r²SCAN gives Sr2Rh12Si7 (P-6) a bulk modulus of 184 GPa.

r²SCAN+U gives monoclinic ZnFe(PO4)2 (P2_1/m, #11) (T/K = 300) (remark: metallic, and in good metals electrons carry most of the heat; the lattice part leaves out scattering by electrons, so may be too high) a lattice thermal conductivity (a) of 3.5 W/(m K), a lattice thermal conductivity (b) of 2.8 W/(m K) and a lattice thermal conductivity (c) of 2.6 W/(m K).

rev-vdW-DF2 predicts that trigonal YInI (P-3m1, #164) has a volume of 32.6 Å³/atom.

r²SCAN predicts that EuFe4Sb12 (Im-3) has a rms displacement along one axis at 0 K (Eu) of 0.043 Å, a rms displacement along one axis at 0 K (Fe) of 0.038 Å and a rms displacement along one axis at 0 K (Sb) of 0.036 Å.

r²SCAN gives orthorhombic EuAg2SnS4 (I222, #23) a sizes of spin moments (with spin-orbit coupling, Eu) of 6.87 μB.

r²SCAN predicts that CePtSi (I41md) has a density of 9.41 g/cm³, an energy above competing phases of -56 meV/atom, a cohesive energy of 5.98 eV/atom and a states at Fermi level of 1.01 per eV per atom.

phonons at Γ and the response to a field (r²SCAN+rVV10) gives orthorhombic LaRhSe3 (Pnma, #62) (temperature: 600, carriers: electrons, doping: 19) a static permittivity, as AMSET was given it of 27.1 and a polar phonon's effective energy of 17 meV.

r²SCAN gives monoclinic Mg8PtAu2 (C2/m, #12) an interband ε2 (0.5 eV) of 86, an interband ε2 (0.75 eV) of 42, an interband ε2 (1 eV) of 31, an interband ε2 (1.25 eV) of 24, an interband ε2 (1.5 eV) of 17 and an interband ε2 (2 eV) of 19.

r²SCAN predicts that sulvanite-type copper tantalum selenide (P-43m, #215) has a volume of 22.7 Å³/atom.

r²SCAN predicts that gallium at the silicon position (5-fold site) in tetragonal TbIrSi3 (I4mm, #107) (1 in every 15 substituted) has a density of states within about 0.4 eV of the Fermi level of 0.559 states/eV per atom, a spin polarisation near the Fermi level of -54.28 %, a net spin moment of the cell of 29.52 μB and a largest spin moment on one atom of 5.949 μB.

HSE predicts that SrCaTi4O10 (P1) has a volume of 13.1 Å³/atom.

HSE06+SOC gives holes in triclinic KSb2(PO4)(SO4)2 (P-1, #2) a highest power factor over relaxation time (300 K) of 9.2 ×10¹⁰ W/(m K² s), a highest power factor over relaxation time (600 K) of 11 ×10¹⁰ W/(m K² s) and a highest power factor over relaxation time (900 K) of 12 ×10¹⁰ W/(m K² s).

r²SCAN+rVV10 shifted to the HSE06 gap gives CuVP2S6 (P1) a refractive index at 589 nm (at 32° from c) of 2.67, a refractive index at 589 nm (at 27° from b) of 3.30 and a refractive index at 589 nm (at 16° from a) of 3.37.

optB88-vdW gives monoclinic BaSrGe4P4 (P2/m, #10) (remark: doubtful: it includes the strain energy of another functional's geometry) an energy of formation of -0.47 eV/atom.

r²SCAN predicts that tetragonal YbVO4 (ytterbium vanadate) (I4_1/amd, #141) (T/K = 300) has a lattice thermal conductivity (a) of 4.8 W/(m K), a lattice thermal conductivity (b) of 4.8 W/(m K) and a lattice thermal conductivity (c) of 5.9 W/(m K).

r²SCAN+rVV10 gives tetragonal Cs3YbBr6 (P4_2/m, #84) an energy above hull of 0.0 meV/atom, a cohesive energy of 3.40 eV/atom, a density of 4.69 g/cm³ and a formation energy with spin-orbit coupling of -2.060 eV/atom.

r²SCAN predicts that hexagonal Ni6Si2P (P-62m, #189) has a shear modulus of 67.8 GPa, a Young's modulus of 184 GPa, a Poisson ratio of 0.36, a density of 7.45 g/cm³, a hydrostatic bulk modulus of 207 GPa and a universal anisotropy index of 3.3.

SCAN+rVV10 predicts that tetragonal CdSiN2 (I-42d, #122) (pressure: 6 GPa) has a computed smallest direct gap of 2.894 eV.

r²SCAN+U predicts that triclinic Mg3V5O4(BO3)4 (P1, #1) has a bulk over shear modulus of 2.10, a longitudinal sound speed of 8.21 km/s, a transverse sound speed of 4.43 km/s, a mean sound speed of 4.94 km/s, a Debye temperature of 691 K and a minimum lattice thermal conductivity of 2.1 W/(m K).

PBEsol+SOC predicts that orthorhombic Ba3Al2Sn2 (Immm, #71) has a resistivity at 300 K (a) of 45 μΩ cm, a resistivity at 300 K (b) of 100 μΩ cm and a resistivity at 300 K (c) of 680 μΩ cm.

r²SCANh gives phosphorus at the nitrogen position (site 1 of 4) in monoclinic ScIn3Al4N8 (C2, #5) (1 in every 16 substituted) a computed widest gap near the Fermi level of 2.072 eV and a computed gap between filled and empty levels of 2.072 eV.

r²SCAN predicts that triclinic LaMg2GaO5 (P-1, #2) has a computed least direct gap of 3.67 eV.

r²SCAN+rVV10 shifted to the HSE06 gap predicts that monoclinic K2BiInS4 (P2/m, #10) has a refractive index at long wavelengths of 2.52, an electronic permittivity of 6.33, a refractive index at 589 nm of 2.71, a birefringence at long wavelengths of 0.204, a birefringence at 589 nm of 0.276 and an onset of direct absorption at 1 per μm of 2.88 eV.

r²SCAN gives the (010) surface of Rb4Mg3H10 (Cmce) (ending in RbH over Mg, from the bulk band edges) a surface ionization energy of 3.72 eV.